First-principles data

formula & space group & system & theory & frequency at which the normalised accumulated lattice thermal conductivity reaches 50% [cm-1] & frequency at which the normalised accumulated lattice thermal conductivity reaches 90% [cm-1] \\
\hline
BaSr2Fe2O6 & I4/mmm & at 600 K & r²SCAN+U & 70 & 353 \\
WMoTe2Se2 & P3m1, #156 & at 600 kelvin & r²SCAN+rVV10 & 55 & 102 \\
botallackite (Cu2(OH)3Cl) & - & at 300 kelvin & r²SCAN+rVV10 & 60 & 193 \\
MgFeV(P2O7)2 & P1, #1 & at 600 kelvin & r²SCAN+U & 60 & 232 \\
Li2Nb2SeS3 & P3m1, #156 & at 600 kelvin & r2SCAN & 121 & 165 \\
Nd3AgSiS7 & P63, #173 & at 600 kelvin & r2SCAN & 45 & 97 \\
NaZnHSe & R-3m, #166 & at 300 kelvin & r2SCAN & 58 & 91 \\
PtGe2 & Pnnm, #58 & at 600 kelvin & r2SCAN & 51 & 111 \\
Tb3CuSnS7 & P63 & at 600 K & r2SCAN & 33 & 85 \\
Sr2PdF6 & Cmce, #64 & at 300 kelvin & r2SCAN & 44 & 143 \\
Ti2Sn & P63/mmc, #194 & at 300 kelvin & r2SCAN & 83 & 218 \\
NiRhF6 & R-3 & at 600 K & r²SCAN+U & 68 & 179 \\